When FeZrP in Pnma is calculated with r2SCAN, the thermal pressure coefficient along the a axis at 300 K is 4.4 MPa/K, the temperature derivative of thermal pressure in the b direction at 300 K is 5.3 MPa/K and the thermal pressure slope ∂P<sub>th</sub>/∂T along c at 300 K is 2.8 MPa/K.

We ran r2SCAN on Au<sub>2</sub>Ag<sub>2</sub>Ca in I4/mmm and found that its silver 4d occupation number per atom is 9.9, its occupied Ag 4d band center relative to the Fermi level is -4.68 eV, its gold 5d occupation number per atom is 9.8 and its occupied Au 5d band center relative to the Fermi level is -4.60 eV.

When C<sub>16</sub>H<sub>20</sub>CoO<sub>10</sub> in P-1 is calculated with r2SCAN+rVV10, the mean Co spin magnetic moment including the spin polarization it induces is 3 μ_B.

We ran r2SCAN on Sn<sub>3</sub>Mg<sub>6</sub>Ba<sub>2</sub> in P-62m and found that its interband ε<sub>2</sub> at 0.5 eV is 21, its interband ε<sub>2</sub> at 0.75 eV is 18, its interband ε<sub>2</sub> at 1 eV is 11, its interband ε<sub>2</sub> at 1.25 eV is 15, its interband ε<sub>2</sub> at 1.5 eV is 19 and its interband ε<sub>2</sub> at 2 eV is 23.

When hexagonal strontium nickelate in P6<sub>3</sub>/mmc is calculated with r2SCAN+U (remark: has imaginary modes), the high-frequency dielectric constant is 5.62, the n is 2.37, the birefringence magnitude is 0.694, the below-gap reflectance is 0.165, the electronic dipole polarizability is 8.59 Å³ per formula unit and the frequency of the highest polar LO mode is 683 cm⁻¹.

We ran r2SCAN with HSE06 band edges on the point defect P<sub>i</sub> in zincblende boron monophosphide in F-43m and found that its number of unpaired electrons per defect of charge +1 is 0.00, its number of unpaired electrons per defect of charge 0 is 1 and its number of unpaired electrons per defect of charge -1 is 0.00.

When Mg<sub>2</sub>GeTe<sub>4</sub> in Pnma is calculated with r2SCAN + SOC, the energy separation of the spin-split valence bands is 0.00 meV, the valence-band spin-splitting coefficient α is 0.00 eV Å, the conduction band spin-splitting energy is 0.00 meV and the coefficient α of the linear-in-k spin splitting in the conduction band is 0.00 eV Å.

When RuMoTaTi in P4mm is calculated with r2SCAN, the principal EFG component V<sub>zz</sub> at the Ti site is 0.04 ×10²¹ V/m², the principal EFG component V<sub>zz</sub> at the Ta site is 0.64 ×10²¹ V/m², the tantalum electric field gradient (EFG) asymmetry parameter is 0.00, the magnitude of C<sub>Q</sub>(Ta) is 49.1 MHz, the highest NQR transition frequency for Ta is 10.5 MHz and the principal EFG component V<sub>zz</sub> at the Mo site is 5.75 ×10²¹ V/m².

When LiAlSnSiN4 in P21/c is calculated with r2SCAN, the magnetization M is 0.00 μB/atom.

We ran HSE06 on C14H10ClP in P21 and found that its theoretical bandgap energy is 4.30 eV.

We ran r2SCAN on AlPdCa in Imma and found that its reflectance (λ = 450 nm) is 53 %, its reflectance (λ = 550 nm) is 66 %, its reflectance (λ = 633 nm) is 66 % and its reflectance (λ = 650 nm) is 67 %.

We ran r2SCAN on AlGaCuMn in Pmmm and found that its magnitude of C<sub>Q</sub>(Cu) is 13.5 MHz, its highest NQR transition frequency for Cu is 6.87 MHz, its principal EFG component V<sub>zz</sub> at the Ga site is 4.18 ×10²¹ V/m², its gallium electric field gradient (EFG) asymmetry parameter is 0.12, its magnitude of C<sub>Q</sub>(Ga) is 17.3 MHz and its highest NQR transition frequency for Ga is 8.66 MHz.

When Ca<sub>Zr</sub>-Ca<sub>Zr</sub> in monoclinic zirconium oxide is calculated with r2SCAN (remark: the host may rearrange around Ca_Zr–Ca_Zr(+1); a lower state of Ca_Zr–Ca_Zr(+1) may be missing; the host may rearrange around Ca_Zr–Ca_Zr(0)), the (1+/0) defect level above the top of the valence band is -0.29 eV.

When ZnIr<sub>2</sub>Mg<sub>3</sub>Si<sub>2</sub> in P3m1 is calculated with r2SCAN, the N(E<sub>F</sub>) with SOC is 0.18 per eV per atom and the E<sub>coh</sub> (SOC) is 4.18 eV/atom.

We ran r2SCAN on IrRhVMg (001) in P4mm (top layer Mg, then Rh and, on the other side, top layer Ir, then V) and found that its surface energy γ̄ (mean of top and bottom surfaces) is 1.92 J m-2 and its directionally averaged mean tensile surface stress f is 1.3 N/m.

When Zn<sub>3</sub>Ir<sub>2</sub>Ca in P6/mmm is calculated with r2SCAN, the unscreened free-electron (Drude) plasma energy is 4.57 eV, the lowest principal unscreened plasma frequency is 2.56 eV, the first (lowest) plasmon energy is 12.91 eV, the quasi-static Q<sub>LSPR</sub> (−ε<sub>1</sub>/ε<sub>2</sub>) at 633 nm is 0.57, the solar absorptance of an opaque sample is 37 % and the VLT (10 nm film) is 35 %.

When LiTl2GeCl5 in Cmc21 is calculated with r2SCAN+rVV10, the distance to the convex hull is 41 meV/atom, the E<sub>coh</sub> is 3.20 eV/atom, the mass density is 4.69 g/cm3 and the spin-orbit-corrected formation energy per atom is -1.272 eV/atom.

We ran LDA on IrRuNb<sub>2</sub>O<sub>8</sub> in Imm2 and found that its density of states within about 0.4 eV of the Fermi energy is 0.351 states/eV per atom, its degree of spin polarisation around E<sub>F</sub> is -6.62 % and its highest spin magnetic moment among all atomic sites is 0.256 μ_B.

We ran r2SCAN + SOC on n-type conduction in Pb<sub>3</sub>Mg<sub>3</sub>TeO<sub>14</sub>P<sub>2</sub> in P321 and found that its S (900 K, doping 1e+18 cm⁻³) is -572 uV/K, its S (900 K, doping 1e+19 cm⁻³) is -374 uV/K, its S (900 K, doping 1e+20 cm⁻³) is -187 uV/K and its S (900 K, doping 1e+21 cm⁻³) is -40 uV/K.

We ran r2SCAN+U and HSE06 on ScFe<sub>2</sub>BiO<sub>6</sub> in R3 and found that its peak electromechanical coupling k² of the shear thickness mode is 2.6 %, its maximum e<sub>31</sub>,f is 0.58 C m⁻² and its maximum energy harvesting figure of merit is 1.2 GPa.

We ran r2SCAN shifted to the HSE06 gap on RbCs<sub>3</sub>Te<sub>2</sub>O<sub>8</sub> in P-3m1 and found that its refractive index n (λ → ∞) is 1.66, its high-frequency dielectric constant is 2.76, its refractive index at a wavelength of 589 nm is 1.69, its Δn (long-wavelength limit) is 0.036, its double refraction for 589 nm light is 0.039 and its Abbe no. is 40.

When CoLi<sub>6</sub>F<sub>8</sub> in Fm-3m is calculated with HSE06, the theoretical bandgap energy is 5.03 eV.

We ran r2SCAN shifted to the HSE06 gap + SOC on PbNa<sub>4</sub>Cl<sub>6</sub> in Cmcm and found that its index of refraction along a at a wavelength of 589 nm is 1.87, its n (E ∥ b, λ = 589 nm) is 1.82 and its refractive index along the c axis at 589 nm is 1.80.

When TaNi2Sb2 in Pnma is calculated with r2SCAN+rVV10, the wavelength at the reflectance minimum is 630 nm and the reflectivity at the dip wavelength is 45 %.